Simulation summary

cubic TaKO3 by LDA => conventional cell volume 62.20 Å³, number of formula units Z 1, volume per atom 12.44 Å³
Lu2S3 in P21/m by r²SCAN => conventional cell volume 243.6 Å³, number of atoms in the cell 10